DFT results

Calculations on monoclinic Ca<sub>2</sub>TmTaO<sub>6</sub> [P2<sub>1</sub>/c] with r²SCAN shifted to the HSE06 gap yield a static refractive index n(0) of 1.96, an optical permittivity ε<sub>opt</sub> of 3.85, a refractive index n (λ = 589 nm) of 2.00, a double refraction at long wavelengths of 0.018, a 589 nm birefringence of 0.019 and a constringence of 39. With r²SCAN shifted to the HSE06 gap, we obtain for monoclinic Cs<sub>2</sub>Mg(SeO<sub>4</sub>)<sub>2</sub>·6H<sub>2</sub>O [P2<sub>1</sub>/c] a static refractive index n(0) of 1.55, an optical permittivity ε<sub>opt</sub> of 2.39, a refractive index n (λ = 589 nm) of 1.56, a double refraction at long wavelengths of 0.010, a 589 nm birefringence of 0.010 and a constringence of 63. Experimentally, Cs2Mg(SeO4)2·6H2O (P21/c) has a size of the birefringence of 0.0058 (monoclinic Tutton's salt, single crystal, at 589 nm). With r²SCAN+rVV10 shifted to the HSE06 gap, we obtain for rhombohedral In<sub>7</sub>S<sub>10</sub> [R32] a static refractive index n(0) of 2.35, an optical permittivity ε<sub>opt</sub> of 5.54, a refractive index n (λ = 589 nm) of 2.49, a double refraction at long wavelengths of 0.024, a 589 nm birefringence of 0.036 and a direct absorption onset at α = 1 μm⁻¹ of 2.85 eV. With r²SCAN shifted to the HSE06 gap, we obtain for rhombohedral ZrH<sub>2</sub>Se [R3m] a static refractive index n(0) of 3.80, an optical permittivity ε<sub>opt</sub> of 14.4, a refractive index n (λ = 589 nm) of 3.12, a double refraction at long wavelengths of 0.748, a 589 nm birefringence of 0.897 and a direct absorption onset at α = 1 μm⁻¹ of 1.10 eV. Calculations on triclinic C<sub>21</sub>H<sub>14</sub>BrNO [P-1] with r²SCAN+rVV10 shifted to the HSE06 gap yield a static refractive index n(0) of 1.99, an optical permittivity ε<sub>opt</sub> of 3.97, a refractive index n (λ = 589 nm) of 2.27, a double refraction at long wavelengths of 0.689, a 589 nm birefringence of 1.092 and a direct absorption onset at α = 1 μm⁻¹ of 2.31 eV. With r²SCAN+rVV10 shifted to the HSE06 gap, we obtain for orthorhombic C<sub>12</sub>H<sub>12</sub>DyNaO<sub>12</sub> [C222<sub>1</sub>] a static refractive index n(0) of 1.68, an optical permittivity ε<sub>opt</sub> of 2.82, a refractive index n (λ = 589 nm) of 1.72, a double refraction at long wavelengths of 0.205, a 589 nm birefringence of 0.243 and a constringence of 26. With r²SCAN+rVV10 shifted to the HSE06 gap, we obtain for monoclinic C<sub>6</sub>H<sub>6</sub>N<sub>4</sub>O<sub>4</sub> [Cc] a static refractive index n(0) of 2.15, an optical permittivity ε<sub>opt</sub> of 4.62, a refractive index n (λ = 589 nm) of 2.71, a double refraction at long wavelengths of 1.044, a 589 nm birefringence of 1.858 and a direct absorption onset at α = 1 μm⁻¹ of 2.33 eV. Calculations on monoclinic K<sub>3</sub>Np<sub>2</sub>PuS<sub>6</sub> [C2/m] with r²SCAN+rVV10 shifted to the HSE06 gap yield a static refractive index n(0) of 2.50, an optical permittivity ε<sub>opt</sub> of 6.23, a refractive index n (λ = 589 nm) of 2.24, a double refraction at long wavelengths of 0.548, a 589 nm birefringence of 0.067 and a direct absorption onset at α = 1 μm⁻¹ of 1.64 eV.